Task: estimate the HSE06 + SOC result for CB electrons in BTe in No. 166.
Answer: peak thermoelectric power factor per relaxation time at room temperature 45 ×10¹⁰ W/(m K² s), peak thermoelectric power factor per relaxation time at 600 K 98 ×10¹⁰ W/(m K² s) and peak thermoelectric power factor per relaxation time at 900 K 150 ×10¹⁰ W/(m K² s)

Q: What does HSE06 + SOC give for positive charge carriers (holes) in MoSrBa₂O₆ in No. 87?
A: The peak thermoelectric power factor per relaxation time at room temperature is 23 ×10¹⁰ W/(m K² s), the peak thermoelectric power factor per relaxation time at 600 K is 25 ×10¹⁰ W/(m K² s) and the peak thermoelectric power factor per relaxation time at 900 K is 28 ×10¹⁰ W/(m K² s).